Compound & Symmetry & Method & Result \\
\hline
ordered In0.375Al0.625P & Cm & DFT-PBEsol & unit cell volume (32 atoms) 708.6 Å³; volume per atom 22.14 Å³ \\
AlIn2Se2S2 & C2/m & HSE03 & unit-cell volume (14 atoms) 309.4 Å³ \\
Cd2HgZn3O6 & P3m1 & DFT (LDA) & volume of the conventional unit cell (12 atoms) 162.4 Å³; volume per atom 13.53 Å³ \\
Al4Sb3Se & Cmmm & DFT-r2SCAN & unit cell volume 362.2 Å³; number of formula units Z 2; volume per atom 22.64 Å³ \\
RuO2 (ruthenia) & Pa-3 & r2SCAN+D4 & volume of the conventional unit cell (Z = 4) 113.3 Å³; volume per atom 9.440 Å³ \\
ordered Ta0.8Nb0.2C & I4/mmm & DFT-PBE & unit cell volume (20 atoms) 224.7 Å³; volume per atom 11.23 Å³ \\
U2NBiS2 & P-4m2 & SevenNet-0 (machine-learned potential) & unit cell volume 118.5 Å³; number of atoms in the cell 6 \\
LiScIrAl & F-43m & DFT-r2SCAN & volume of the unit cell (Z = 4) 245.9 Å³ \\
CrIn4 & Im-3m & DFT-PBEsol & unit cell volume (Z = 2) 231.5 Å³ \\
MgSiPAs & R3m & DFT-PBEsol & unit cell volume (hexagonal axes) 266.1 Å³; number of formula units Z 3 \\
K5Rb3Th2Se8 & P1 & DFT-PBEsol & cell volume 669.8 Å³; number of atoms in the cell 18 \\
TiIrNi2Ge2 & P4mm & PET-OMat-S (machine-learned potential) & unit-cell volume (6 atoms) 82.81 Å³ \\